Computed values

ScYAl2N4 (P4mm) was studied in DFT-PBE, where its formation energy per atom equals -1.3 eV per atom. Within DFT (r2SCAN), NaAgAs2S4 (C2) is found to have a formation energy per atom of -0.4 eV per atom. Within DFT (r2SCAN), CuInGaO4 (P2/m) is found to have a formation energy per atom of -1.6 eV per atom. L12 AgAu3 (Pm-3m) was studied in SCAN (remark: doubtful: it includes the strain energy of another functional's geometry), where its formation energy per atom equals -0.1 eV per atom. Within r2SCAN+U, CrMoO4 (Pnc2) is found to have a formation energy per atom of -2.1 eV per atom. Li2MoO4 (Fd-3m) was studied in DFT (r2SCAN), where its formation energy per atom equals -2.3 eV per atom. Experiment gives Li2MoO4 (hexagonal, R-3) a formation enthalpy of -1521 kJ/mol, or -2.252 eV/atom. Cd(OH)Br (P21/c) was studied in r2SCAN+rVV10, where its formation energy per atom equals -1.2 eV per atom. CaBiHg2F7 (P1) was studied in DFT (r2SCAN), where its formation energy per atom equals -2.5 eV per atom. Na6Ge2O7 (P-42_1m) was studied in DFT (r2SCAN), where its formation energy per atom equals -1.9 eV per atom. Within DFT (r2SCAN), AlSiCN (P3m1) is found to have a formation energy per atom of -0.9 eV per atom. Within PET-MAD-S 1.6 (machine-learned potential), Mg6S5Se (P3m1) is found to have a formation energy per atom of -1.6 eV per atom. NaAlGeSe4 (I222) was studied in r2SCAN+rVV10, where its formation energy per atom equals -0.8 eV per atom.